Simulation summary

1. Cmcm LaRh(010) on R-3 La4Ti3O12(0001): r2SCAN+rVV10 with HSE06 band edges (remark: this method failed a lab check: a barrier's change between two metals on one substrate) electron barrier 0.41 eV, hole barrier 4.09 eV